Simulation summary

Calculations on MnTeS (space group #156) with r2SCAN+rVV10 yield a geometric thickness of one layer (without vdW radii) of 2.92 angstrom, a layer strain upon isolation from the bulk of -2.0 %, a center-to-center distance between adjacent layers in the bulk of 5.77 angstrom and a closest atomic contact between neighboring layers of 3.60 angstrom.
Calculations on Pt2VSe3 (space group #11) with r2SCAN+rVV10 yield a geometric thickness of one layer (without vdW radii) of 4.41 angstrom, a center-to-center distance between adjacent layers in the bulk of 6.85 angstrom and a closest atomic contact between neighboring layers of 3.28 angstrom.
Calculations on Cu2MnTe3 (space group #11) with r2SCAN+rVV10 yield a geometric thickness of one layer (without vdW radii) of 3.64 angstrom, a center-to-center distance between adjacent layers in the bulk of 6.66 angstrom and a closest atomic contact between neighboring layers of 3.83 angstrom.
Calculations on Mn2TiSe6 (space group C2/m) with r2SCAN+rVV10 yield a geometric thickness of one layer (without vdW radii) of 3.03 angstrom, a center-to-center distance between adjacent layers in the bulk of 6.13 angstrom and a closest atomic contact between neighboring layers of 3.72 angstrom.
Calculations on TiGeSe4 (space group #36) with r2SCAN+rVV10 yield a geometric thickness of one layer (without vdW radii) of 6.66 angstrom, a center-to-center distance between adjacent layers in the bulk of 7.49 angstrom and a closest atomic contact between neighboring layers of 3.59 angstrom.
With r2SCAN+rVV10, we obtain for Cr2ZrO8 (space group #164) a geometric thickness of one layer (without vdW radii) of 6.60 angstrom, a layer strain upon isolation from the bulk of -0.8 %, a center-to-center distance between adjacent layers in the bulk of 5.33 angstrom and a closest atomic contact between neighboring layers of 3.00 angstrom.
Calculations on Tm2Te5O13 (space group #2) with r2SCAN+rVV10 yield a geometric thickness of one layer (without vdW radii) of 10.71 angstrom, a center-to-center distance between adjacent layers in the bulk of 10.40 angstrom and a closest atomic contact between neighboring layers of 2.68 angstrom.